Simulation summary

r2SCAN meta-GGA gives Cr3CoP4 in Pm a unit cell volume (8 atoms) of 105.0 Å³ and a volume per atom of 13.13 Å³.
DFT-LDA predicts that ordered Cs₀.₅K₀.₅MgSb₀.₅As₀.₅ in #44 has a unit cell volume of 723.7 Å³ and a number of atoms in the cell of 24.
SevenNet-l3i5 (machine-learned potential) predicts that intermetallic Hf₃Ni₂Cu in #123 has a unit cell volume of 98.89 Å³ and a number of atoms in the cell of 6.
SevenNet-0 (machine-learned potential) gives AgMgBO₃ in #2 a unit cell volume of 136.8 Å³, a number of atoms in the cell of 12 and a volume per atom of 11.40 Å³.
r2SCAN meta-GGA predicts that the potassium lithium zinc telluride KLiZnTe₂ in #119 has a unit cell volume of 287.0 Å³, a number of atoms in the cell of 10 and a volume per atom of 28.70 Å³.
DFT (PBEsol) predicts that K2PbCuCl6 in Fm-3m has a unit cell volume (40 atoms) of 1071 Å³ and a volume per atom of 26.78 Å³.
HSEsol predicts that Cs₂₄Th₁₁PoSe₃₆ in #8 has a unit cell volume (Z = 2) of 5308 Å³ and a volume per atom of 36.86 Å³.
r2SCAN meta-GGA gives the lanthanum yttrium iridium oxide LaYIrO₅ in #12 a unit cell volume of 457.9 Å³ and a number of formula units Z of 4.
PET-OMat-S (machine-learned potential) gives intermetallic NiRuAl₆ in #187 a unit cell volume of 120.5 Å³ and a number of atoms in the cell of 8.
CHGNet 0.3.0 (machine-learned potential) gives Ge a unit cell volume (8 atoms) of 191.0 Å³ and a volume per atom of 23.87 Å³.
rVV10 predicts that α-SnO in #129 has a unit cell volume of 74.88 Å³ and a number of atoms in the cell of 4.
revTPSS gives Ac₂HfN₂S₂ in #139 a unit cell volume (Z = 2) of 280.2 Å³ and a volume per atom of 20.02 Å³.
DFT (PBEsol) gives η-AuSn₄ in #68 a unit cell volume (20 atoms) of 494.7 Å³.
DFT (PBEsol) predicts that Sn₂CAs₄ in #41 has a unit cell volume of 753.4 Å³ and a number of formula units Z of 4.
DFT (PBEsol) gives Lu₂S₂Se in #71 a unit cell volume (10 atoms) of 248.1 Å³.
r2SCAN meta-GGA gives intermetallic Sc₃NiGa₃ in #12 a unit cell volume of 507.9 Å³ and a number of atoms in the cell of 28.
DFT (PBEsol) gives intermetallic CaCuZn in #62 a unit cell volume of 226.2 Å³ and a number of formula units Z of 4.
MACE-MPA-0 (machine-learned potential) predicts that fcc Ga has a unit cell volume of 75.16 Å³ and a number of atoms in the cell of 4.
r2SCAN meta-GGA predicts that Zr2Te in P-3m1 has a unit cell volume of 74.33 Å³ and a number of atoms in the cell of 3.
r2SCAN+rVV10 predicts that Cu2ZnSnS4 in I-42m has a unit cell volume of 313.0 Å³ and a number of atoms in the cell of 16.
rev-vdW-DF2 predicts that the aluminum chloride AlCl₃ in #12 has a unit cell volume of 353.6 Å³ and a number of formula units Z of 4.
rev-vdW-DF2 predicts that Pb₅Te₂I₆ in #12 has a unit cell volume (26 atoms) of 1018 Å³ and a volume per atom of 39.15 Å³.
r2SCAN meta-GGA predicts that intermetallic La₆TiNbBi₁₀ in #162 has a unit cell volume of 540.8 Å³ and a number of formula units Z of 1.
revPBE predicts that WNbO4 in Cmmm has a unit cell volume (12 atoms) of 141.3 Å³.
r2SCAN+rVV10 predicts that Rb₂Ti₅O₈N₂ in #8 has a unit cell volume of 433.8 Å³ and a number of formula units Z of 2.
DFT (PBEsol) gives CdGaAlSTe₃ in #1 a unit cell volume of 205.1 Å³ and a number of atoms in the cell of 7.
r2SCAN meta-GGA predicts that intermetallic V₆ReGa in #200 has a unit cell volume of 108.2 Å³, a number of formula units Z of 1 and a volume per atom of 13.53 Å³.
MACE-MPA-0 (machine-learned potential) predicts that BaSrHfSnO₆ in #131 has a unit cell volume of 287.5 Å³ and a number of formula units Z of 2.
SevenNet-l3i5 (machine-learned potential) gives the potassium indium chloride KIn₂Cl₃ in #71 a unit cell volume (Z = 2) of 410.7 Å³.
PET-OMat-S (machine-learned potential) gives Al₂NP in #46 a unit cell volume of 487.4 Å³ and a number of formula units Z of 8.
r2SCAN meta-GGA gives the magnesium lanthanum yttrium oxide Mg₂La₃YO₈ in #38 a unit cell volume of 368.0 Å³, a number of formula units Z of 2 and a volume per atom of 13.14 Å³.
DFT (PBEsol) predicts that Ca₃PBr₃ in #221 has a unit cell volume of 195.5 Å³ and a number of atoms in the cell of 7.